Computed values

Compound & Symmetry & Theory & Result \\
\hline
InTe2 & P-3m1 & r2SCAN+rVV10 & volume of the unit cell 90.18 Å³; number of atoms in the cell 3 \\
MgRu2Si2 & I4/mmm & r²SCAN & volume of the unit cell 156.6 Å³; number of atoms in the cell 10 \\
C6H16CoN10O8 & P-1 & r2SCAN+D3(BJ) & volume of the unit cell (41 atoms) 344.0 Å³ \\
TiCoRuGa & F-43m & r²SCAN & volume of the unit cell (16 atoms) 207.5 Å³; volume per atom 12.97 Å³ \\
Cs2AgSe6 & P-1 & r2SCAN+rVV10 & volume of the unit cell (9 atoms) 296.9 Å³; volume per atom 32.99 Å³ \\
Ti2Ge & P-62m & PBEsol & volume of the unit cell (Z = 3) 142.9 Å³ \\
RuAu4 & R-3m & PBE & volume of the unit cell (hexagonal axes) 257.0 Å³; number of formula units Z 3 \\
GeCH6 & R3 & r2SCAN+D4 & volume of the unit cell (hexagonal axes, Z = 3) 275.5 Å³ \\
LiZrTe2 & R-3m & HSE06 & volume of the unit cell (hexagonal axes, Z = 3) 297.8 Å³; volume per atom 24.82 Å³ \\
Cu2OSe & I-42d & PET-OMat-S (machine-learned potential) & volume of the unit cell 246.8 Å³; number of atoms in the cell 16 \\
TaW3Si8 & C2/m & PBEsol & volume of the unit cell (Z = 2) 327.8 Å³; volume per atom 13.66 Å³ \\
Ti2WB6 & R3m & r²SCAN & volume of the unit cell (hexagonal axes) 241.4 Å³; number of atoms in the cell 27; volume per atom 8.940 Å³ \\
Sn3PbSSe2Te & Pmmm & PBEsol & volume of the unit cell 217.6 Å³; number of formula units Z 1 \\
KNa2YCl6 & R3 & PBEsol & volume of the unit cell (hexagonal axes) 826.1 Å³; number of formula units Z 3 \\
GdRu2Pb2 & I4/mmm & PET-OMat-S (machine-learned potential) & volume of the unit cell (Z = 2) 232.6 Å³ \\
Sr2PdCu & R3m & r²SCAN & volume of the unit cell (hexagonal axes, Z = 3) 387.8 Å³ \\